We ran r²SCAN+rVV10 with independent particles and HSE06's gap, where absorption reaches 1 per μm on indium oxyfluoride [Fddd, orthorhombic] and found that its E(α = 1 μm⁻¹) is 3.51 eV.

When Ge₂S₃ [Cmcm, orthorhombic] is calculated with r²SCAN+rVV10 with independent particles and HSE06's gap, where absorption reaches 1 per μm (remark: by direct transitions alone, 0.21 eV above the indirect gap), the E(α = 1 μm⁻¹) is 2.56 eV.

We ran r²SCAN+rVV10 with independent particles and HSE06's gap, where absorption reaches 1 per μm on Li₃CaVN₃ [C2/m, monoclinic] (gap: HSE06, wavelength: 589, thickness: 500) and found that its E(α = 1 μm⁻¹) is 1.38 eV.

We ran r²SCAN+D4 with independent particles and HSE06's gap, where absorption reaches 1 per μm on LaTeI [P2₁/c, monoclinic] (gap: HSE06, wavelength: 589, thickness: 500) (remark: by direct transitions alone, 0.08 eV above the indirect gap) and found that its E(α = 1 μm⁻¹) is 2.34 eV.